DFT results

Crystal  Space group  System  Theory  Computed band gap [eV]
orthorhombic TaNb2N3  Immm, orthorhombic  at 1.5 GPa  WC  0.0
cubic LuNi2O4  Fd-3m, cubic  -  HSE06  0.0
monoclinic V7Te12  C2/m, monoclinic  -  HSE06  0.0
tetragonal CaCuN  P42/mmc, tetragonal  -  r²SCAN  0.5